Calculated properties

With r2SCAN+rVV10, we obtain for an excess electron self-trapped as a small polaron in germanium disulfide (GeS<sub>2</sub>) (P4<sub>2</sub>/nmc) (remark: no self-trapped carrier was found) a trapping energy E<sub>trap</sub> of 0.00 eV.
With HSE06, we obtain for Cs<sub>2</sub>AgGa<sub>3</sub>F<sub>12</sub> (R-3m) a computed bandgap energy of 4.86 eV.
Calculations on Fr<sub>2</sub>K(CO<sub>3</sub>)<sub>2</sub> (C2/m) with HSE06 yield a computed bandgap energy of 0.07 eV.
With r2SCAN+rVV10, we obtain for oxygen at the nitrogen position (ON) in ZnPbTi<sub>4</sub>N<sub>2</sub> (P-6m2) (12.5% O) a lattice parameter along the a axis of 3.083 Å, a c of 13.48 Å, a ⟨d<sub>NN</sub>⟩ (dopant site, 6-fold coordination) of 2.128 Å and an atomic volume change ΔΩ/Ω<sub>0</sub> of -0.073 %.
With r2SCAN+rVV10 with HSE06 band edges, we obtain for a bismuth antisite on the tin site (BiSn) in BiSnBS<sub>4</sub> (P2<sub>1</sub>) (in the growth that favours it most) (remark: further charges may be stable) a formation energy with the Fermi level at midgap of 0.34 eV.
With r2SCAN with spin–orbit coupling, we obtain for Cr<sub>2</sub>AsTe<sub>6</sub> (P-31m) a μ<sub>orb</sub> of As (spins ∥ c) of 0.001 Bohr magnetons and an As orbital moment for magnetization along [1 −1 0] of 0.004 Bohr magnetons.
With r2SCAN+rVV10, we obtain for Cs<sub>2</sub>Bi<sub>2</sub>ZnS<sub>5</sub> (Pnma) a conduction-band density-of-states effective mass of 1.5 m_0, an effective density of states in the conduction band at room temperature of 4.4e+19 cm⁻³, an energy separation between the two lowest conduction bands of 0.00 eV, a m<sub>h</sub>* of 2.1 m_0, a DOS effective mass m*<sub>DOS</sub> (holes) of 4.7 m_0 and a hole effective density of states (Nv) at room temperature of 2.6e+20 cm⁻³.
With PBEsol, we obtain for V<sub>5</sub>Cr<sub>3</sub> (P4/mmm) (remark: without LO-TO splitting) an ω<sub>max</sub>(Γ) of 322 cm-1.
Calculations on Ca<sub>2</sub>Cu<sub>4</sub>SnGe<sub>3</sub> (P-4m2) with r²SCAN yield a ΔH<sub>f</sub> of -0.35 eV/atom.
Calculations on YW2Fe10 (Immm) with r²SCAN yield a DOS at the Fermi level (SOC included) of 0.52 per eV per atom and an E<sub>coh</sub> (SOC) of 4.94 eV/atom.
With r²SCAN, we obtain for MnCo<sub>4</sub> (I4/m) a bandwidth of hyperbolic dispersion of 0.00 eV and an average interband ε₂ between 800 and 2500 nm of 29.
With MACE-MPA-0 (machine-learned potential), we obtain for Zn<sub>2</sub>ScPd<sub>2</sub> (C2/m) (on the lattice of Mg2ScPd2) a lowest optical phonon frequency at Γ (imaginary shown as negative) of 46.90 cm-1.
With r²SCAN, we obtain for Nb<sub>2</sub>CrB<sub>2</sub> (P4/mbm) a μ_Nb of -0.06 Bohr magnetons and a μ_Cr of 0.34 Bohr magnetons.
Calculations on Zn3Al2Te6 (R3) with r2SCAN+rVV10 yield a highest lattice vibrational frequency of 336 cm-1, a highest Γ-point LO phonon wavenumber of 324 cm-1, an average phonon frequency of 147 cm-1, a Debye temperature from the mean lattice vibrational frequency of 283 K, a widest phononic band gap of 72 cm-1 and a vibrational zero-point energy of 27.4 meV/atom.
With HSE06, we obtain for SrHgCd2F8 (Pmmm) a computed bandgap energy of 4.51 eV.
With r2SCAN+rVV10, we obtain for the hexagonal TaB<sub>2</sub> (10-11)/cubic KBr (110) interface a closest atomic contact across the interface of 2.94 Å and an interfacial dipole shift of 1.38 eV.
Calculations on TiSn3O8 (Cmmm) with r²SCAN yield a B<sub>0</sub> of 214 GPa.
With r²SCAN, we obtain for Sr3GeO5 (P4/ncc) a mean atomic volume of 15.4 Å^3/atom.
Calculations on C<sub>12</sub>H<sub>28</sub>Br<sub>12</sub>Cu<sub>6</sub>N<sub>4</sub>Pb (R-3) with r2SCAN+rVV10 yield a nearest-neighbour bond length d(N–H) of 1.03 Å, a nearest-neighbour bond length d(H–C) of 1.09 Å, a nearest-neighbour bond length d(Cu–Br) of 2.44 Å and a nearest-neighbour bond length d(Pb–Br) of 3.01 Å.
With r²SCAN, we obtain for BaRhNbO<sub>6</sub> (C2) a single-crystal elastic constant C46 of 3.7 GPa.
Calculations on 2H-WTe2 (P63/mmc) (+1.6% biaxial strain in the (0001) plane) with rVV10 yield a computed lowest direct bandgap of 0.772 eV.
Calculations on mobile holes (h⁺) in Na<sub>2</sub>MgB<sub>4</sub>N<sub>4</sub>H<sub>20</sub> (I4<sub>1</sub>/a) with HSE06 with spin–orbit coupling (remark: The holes are so heavy that they may hop rather than move in bands, which the calculation assumes) yield a thermopower at room temperature for a doping level of 1e+18 cm⁻³ of 761 uV/K, a thermopower at room temperature for a doping level of 1e+19 cm⁻³ of 563 uV/K, a thermopower at room temperature for a doping level of 1e+20 cm⁻³ of 364 uV/K and a thermopower at room temperature for a doping level of 1e+21 cm⁻³ of 167 uV/K.
As measured, unstrained InSb (F-43m) has a thermal conductivity of 0.17 W/(cm K) (273 K) and a thermal conductivity of 0.18 W/(cm K) (300 K). As measured, unstrained InSb (zincblende, F-43m) has a thermal conductivity of 17 W/(m K) (298 K). Calculations on zincblende indium antimonide (+2% biaxial strain in the (001) plane) with PBEsol yield a lowest optical phonon frequency at Γ (imaginary shown as negative) of 168.4 cm-1, a lattice thermal conductivity (κ<sub>xx</sub> + κ<sub>yy</sub> + κ<sub>zz</sub>)/3 at room temperature of 12.98 W/m·K, a lattice thermal conductivity perpendicular to the c axis at room temperature of 13.20 W/m·K, a c-axis component of the lattice thermal conductivity tensor at room temperature of 12.53 W/m·K and an average κ<sub>L</sub> at room temperature (isotopically pure) of 13.05 W/m·K.
Calculations on ZnScInF<sub>6</sub> (P312) with r²SCAN yield a ΔH<sub>f</sub> of -3.10 eV/atom.